First-principles data

r²SCAN gives Cu2HgS3SeSi [#8] a highest polar longitudinal frequency of 509 cm-1.

r²SCAN gives a (110)-oriented AgLaPb2 surface [#123] a surface energy of 0.73 J/m².

HSE06 gives Al on Sn's site in Zn2Sn2As3P [C2] a transition level above valence band (0/-1) of 0.02 eV and a transition level below conduction band (0/-1) of 0.95 eV.

r²SCAN predicts that Mg3Si3Sr [#63] has a field gradient Vzz (Sr) of -1.43 ×10²¹ V/m², a field gradient's asymmetry (Sr) of 0.59, a quadrupole coupling size (Sr) of 10.5 MHz and a highest NQR line (Sr) of 1.71 MHz.

r2SCAN+rVV10 predicts that a (10-11)-oriented HgK4P2 surface [#166] has a surface energy of 0.27 J/m².

r2SCAN+rVV10 gives Cl4NaSc [#60] (at a temperature of 300 K) a median free path (heat carriers) of 7.2 nm, a median speed (heat carriers) of 1.6 km/s and a median lifetime (heat carriers) of 4.3 ps.

r2SCAN+rVV10 gives GaLaSe2 [#5] a mean Bader basin volume (La) of 21.1 Å³, a mean Bader basin volume (Ga) of 18.5 Å³ and a mean Bader basin volume (Se) of 29.4 Å³.

r²SCAN gives B12Hf [#225] an interband ε2 (3 eV) of 7.3 and an interband ε2 (5 eV) of 11.

r²SCAN predicts that CaHfO6SnSr [#216] has a mean Bader charge (Sr) of 1.64 e, a mean Bader charge (Ca) of 1.66 e, a mean Bader charge (Hf) of 2.69 e, a mean Bader charge (Sn) of 2.62 e and a mean Bader charge (O) of -1.44 e.

r²SCAN gives Al3Hf3MnSi2 [#189] a mean Bader charge (Hf) of 1.36 e, a mean Bader charge (Mn) of -3.01 e, a mean Bader charge (Al) of 1.31 e and a mean Bader charge (Si) of -2.49 e.

r2SCAN+rVV10 predicts that InWOx glass (In:W = 83:17) (remark: a learned potential made the glass) has an electronic dielectric constant of 4.46 and a static dielectric constant of 18.6.

r²SCAN predicts that Ga3In2P3S3 [#25] has a mean phonon frequency (In) of 123 cm-1, a mean phonon frequency (Ga) of 179 cm-1, a mean phonon frequency (P) of 315 cm-1 and a mean phonon frequency (S) of 242 cm-1.

r²SCAN gives TiZn2Ge [P4/mmm] a nearest neighbours (Ti–Ge) of 2.70 Å and a nearest neighbours (Zn–Zn) of 2.70 Å.

r²SCAN predicts that Fe3Ga3Mn2 [#47] has a plasma frequency of 4.59 eV, a rms Fermi velocity of 4.58 ×10⁵ m/s, a resistivity times mean free path of 13.0 ×10⁻¹⁶ Ω m², a lowest plasma frequency of 3.96 eV, a highest plasma frequency of 5.41 eV and a resistivity times mean free path along best axis of 10.5 ×10⁻¹⁶ Ω m².

r2SCAN+rVV10 gives a film of A15 Nb3Te(111) on rhombohedral NiBr2(0001) a shortest distance across of 2.69 Å and an interface dipole of -1.23 eV.

a dielectric-dependent hybrid+SOC predicts that an YAl0.25In0.75O3/PbTiO3 heterostructure (substrate: PbTiO3(001)) has a hole barrier from the first layer into the second of -0.858 eV, a calculated first layer's gap of 5.323 eV and a calculated second layer's gap of 2.467 eV.